First-principles data

crystal & space group & method & result \\
\hline
K4Ta3NbS12 & R3m & PET-MAD-S 1.6 (machine-learned potential) & volume of the conventional unit cell (hexagonal axes, 60 atoms) 1395 Å³ \\
SnIn$_{2}$ZnN$_{4}$ & I-4 & r2SCAN+D3(BJ) & unit-cell volume (16 atoms) 230.0 Å³ \\
Zr$_{4}$SSe$_{6}$Te & P3m1 & rVV10 & volume of the unit cell 315.4 Å³; number of formula units Z 1 \\
Bi$_{2}$PbS$_{4}$ & R-3m & rVV10 & volume of the conventional unit cell (hexagonal axes, 21 atoms) 566.1 Å³; volume per atom 26.96 Å³ \\